ZnGaAlTe$_2$Se$_2$ (space group #1)
functional: r²SCAN and r²SCAN+rVV10
max. EO coefficient r$_{ij}$: 4.93 pm/V
(n³r)_max: 94.6 pm/V
largest n³r divided by the dielectric constant along the field: 9.46 pm/V